Computed values

Cu₂NiRu₆ (space group Immm, #71) by PBEsol+DMFT → linear specific heat coefficient γ 21.429 mJ/(mol K²)
Rh2Co3Ni (space group C2/m), +1% uniaxial strain along [001] by PBEsol+DMFT → linear specific heat coefficient γ 81.72 mJ/(mol K²)
Cu₂Ni₃Ru₂ (space group R3̄m, #166) by PBEsol+DMFT → linear specific heat coefficient γ 55.482 mJ/(mol K²)
Nb₂O₈TiW (space group Cmmm, #65) by PBEsol+DMFT → linear specific heat coefficient γ 17.16 mJ/(mol K²)
HfPtNiZn (space group F-43m) by PBEsol+DMFT → linear specific heat coefficient γ 6.200 mJ/(mol K²)
ZrTiSi (space group P-62m) by PBEsol+DMFT → linear specific heat coefficient γ 4.557 mJ/(mol K²)
PtS₂Se₂V (space group Pm, #6) by PBEsol+DMFT → linear specific heat coefficient γ 32.064 mJ/(mol K²)
Ni₂PtS₃Te₃ (space group R3, #146) by PBEsol+DMFT → linear specific heat coefficient γ 9.135 mJ/(mol K²)
Sc5Co4Ga (space group P4/mmm), +2.4% uniaxial strain along [100] by PBEsol+DMFT → linear specific heat coefficient γ 18.91 mJ/(mol K²)
NiO₂ (space group I4₁/amd, #141) by PBEsol+DMFT → linear specific heat coefficient γ 1.350 mJ/(mol K²)
Al₂LaPtRh (space group P4/nmm, #129) by PBEsol+DMFT → linear specific heat coefficient γ 8.110 mJ/(mol K²)
CV2 (space group P-3m1), +2% uniaxial strain along [0001] by PBEsol+DMFT → linear specific heat coefficient γ 2.952 mJ/(mol K²); vs measured: unstrained VC0.5 (alloy, orthorhombic, Pbcn): Sommerfeld coefficient = 2.27 mJ/(mol K²)
Nb2CdC (space group P63/mmc) by PBEsol+DMFT → linear specific heat coefficient γ 4.368 mJ/(mol K²)
NbRuCoGa (space group F-43m) by PBEsol+DMFT → linear specific heat coefficient γ 21.452 mJ/(mol K²)
Mo2SnN (space group P63/mmc) by PBEsol+DMFT → linear specific heat coefficient γ 9.280 mJ/(mol K²)
AsPdTeV₂ (space group P2₁/m, #11) by PBEsol+DMFT → linear specific heat coefficient γ 13.705 mJ/(mol K²)
1T-NbS₂ by PBEsol+DMFT → linear specific heat coefficient γ 5.136 mJ/(mol K²); vs measured: NbS2 (phase not stated): Sommerfeld coefficient = 10.71 mJ/(mol K²)
HfCo2B2 (space group I4/mmm), (100) surface, 5.1 Å film by PBEsol+DMFT → linear specific heat coefficient γ 11.775 mJ/(mol K²)
NbSe₅W (space group P2₁/m, #11), (100) biaxial strain, ε = +0.8% by PBEsol+DMFT → linear specific heat coefficient γ 3.052 mJ/(mol K²)
RuWCo2 (space group Pmm2), 1 + 1 superlattice by PBEsol+DMFT → linear specific heat coefficient γ 14.232 mJ/(mol K²)
Al₃Ni₂Y (space group P6/mmm, #191), keeping the YPd₂Al₃ lattice by PBEsol+DMFT → linear specific heat coefficient γ 8.292 mJ/(mol K²)
CoFe₃Nb₂ (space group P6₃/mmc, #194), at 4 gigapascals by PBEsol+DMFT → linear specific heat coefficient γ 29.436 mJ/(mol K²)
Cu₅Ni(112̄0) (space group P3̄m1, #164), 3.8 Å thin film by PBEsol+DMFT → linear specific heat coefficient γ 13.404 mJ/(mol K²)
Sc2MoB6 (space group P6/mmm) by PBEsol+DMFT → linear specific heat coefficient γ 3.528 mJ/(mol K²)